r2SCAN meta-GGA run on Mn4WTa3 (No. 47) (remark: metallic, and in good metals electrons carry most of the heat) finished: K/G = 2.01, compressional wave velocity = 5.61 km/s, v_t = 3.07 km/s, mean sound speed = 3.42 km/s, Debye temperature (Θ_D) = 424 K, minimum lattice thermal conductivity = 1.1 W m⁻¹ K⁻¹
r2SCAN meta-GGA run on LaZrNi8B2 (P6/mmm) finished: density of states at the Fermi level = 0.46 per eV per atom
r2SCAN+rVV10 run on rhombohedral As(0001) on tetragonal ZnGeP2(110) (remark: this method failed a lab check: work of separation) finished: work of separation = 0.34 J m⁻²
GAM run on zinc-blende beryllium sulphide finished: V/N = 14.9 A^3/atom
r2SCAN+rVV10 and r2SCAN run on SnGe4Te4Se (R3m) (remark: signs depend on the cell's orientation) finished: piezoelectric constant e15 = 2.82 C/m2, piezoelectric constant e22 = 0.54 C/m2, piezoelectric constant e31 = -0.03 C/m2, piezoelectric constant e33 = 2.09 C/m2
HSE06+SOC run on CdHgTeSe (No. 160), electron carriers finished: maximum PF/τ at 600 K with a Seebeck coefficient of at least 100 μV/K in magnitude = 2.0 ×10¹⁰ W/(m K² s), maximum PF/τ at 900 K with a Seebeck coefficient of at least 100 μV/K in magnitude = 4.1 ×10¹⁰ W/(m K² s)
r2SCAN+rVV10 run on orthorhombic Zn2SnO4(001) [spinel (100)] on tetragonal CuInSe2(101) finished: work of separation = 0.745 J m⁻², smallest cross-interface atomic separation = 1.95 Å, interface dipole (ID) = -0.369 eV
PBEsol+DMFT run on VCo (No. 221) finished: maximum PM-phase persistent d-shell moment = 0.819 μB, largest instantaneous d-shell magnetic moment = 1.987 μB, quasiparticle mass enhancement 1/Z = 2.224
r2SCAN+U run on CuCaGe2O6 (No. 15) finished: nearest-neighbour bond length d(Ge–O) = 1.71 Å, nearest-neighbour bond length d(Cu–O) = 1.95 Å, nearest-neighbour bond length d(Ca–O) = 2.33 Å
r2SCAN meta-GGA run on SrNiSn3 (I4mm), dilute Cu solute (remark: it replaces Ni; with a chemical potential of -0.42 eV for the replaced atom) finished: solution enthalpy referenced to the pure solute element = 0.08 eV
r2SCAN meta-GGA run on Ga4Ag3Mg2 (No. 12) (remark: elastically unstable) finished: volumetric mass density = 6.89 g/cm3
r2SCAN meta-GGA run on RbScSe2O6 (No. 186) finished: high-frequency dielectric constant = 3.12, ionic dielectric constant ε_ion = 6.58, refr. index = 1.77, birefringence Δn = 0.227, reflectivity below the band gap = 0.077, electronic polarisability = 16.6 Å³ per formula unit